formula  space group  functional  average interband ε₂ between 800 and 2500 nm
AlRu5Zr4  P4/mmm, #123  r2SCAN meta-GGA  22
ZrPtH  P4/nmm  r2SCAN meta-GGA  8.6
Au8Pd4Y  I4/mmm, #139  r2SCAN meta-GGA  36
Ni12NbTi3  P4/mmm, #123  r2SCAN meta-GGA  25